Computed values

## EuFe2Al8 (Pbam)
r²SCAN results
unit cell volume: 722.0 Å³
number of formula units Z: 4
volume per atom: 16.41 Å³

## CaOF (C2/m, no. 12)
SevenNet-0 (machine-learned potential) results
unit-cell volume (Z = 4): 161.3 Å³

## IrCa3SrO6 (C2, no. 5)
r²SCAN results
cell volume V (44 atoms): 584.8 Å³

## CrMn4Te8 (C2/m, no. 12)
r²SCAN+rVV10 results
conventional cell volume (Z = 2): 666.4 Å³
volume per atom: 25.63 Å³

## L12 LaPd3 (Pm-3m)
RPBE results
volume of the unit cell: 78.29 Å³
number of formula units Z: 1

## Ni4Co3Fe2 (C2/m, no. 12)
r²SCAN results
unit cell volume: 196.6 Å³
number of atoms in the cell: 18

## bismuth scandate (BiScO3) (R3c, no. 161)
SevenNet-0 (machine-learned potential) results
cell volume V (hexagonal axes): 421.9 Å³
number of formula units Z: 6

## Au2Ca4S (P21/m, no. 11)
MACE-MPA-0 (machine-learned potential) results
unit-cell volume: 410.6 Å³
number of atoms in the cell: 14

## full-Heusler PbPd2Y
r²SCAN results
unit cell volume: 320.3 Å³
number of formula units Z: 4
volume per atom: 20.02 Å³

## HfZnN2 (P3m1, no. 156)
r²SCANh results
unit cell volume (Z = 1): 48.08 Å³

## Ti2CuAl3 (P63/mmc)
GGA-PBEsol results
unit cell volume: 178.3 Å³
number of atoms in the cell: 12

## CdHf(BO3)2 (R-3)
r²SCAN results
unit cell volume (hexagonal axes, 30 atoms): 326.1 Å³

## monoclinic dicopper tin trisulfide
HSEsol results
volume of the unit cell (Z = 4): 469.9 Å³

## YPt3Ge (P4mm)
r²SCAN results
cell volume V (Z = 1): 93.16 Å³
volume per atom: 18.63 Å³

## Zn8Ni4Sr (I4/mmm, no. 139)
r²SCAN results
volume of the conventional unit cell: 370.5 Å³
number of formula units Z: 2

## ordered Mg0.25Cd0.75Te (Pmm2, no. 25)
GGA-PBEsol results
unit-cell volume (8 atoms): 271.6 Å³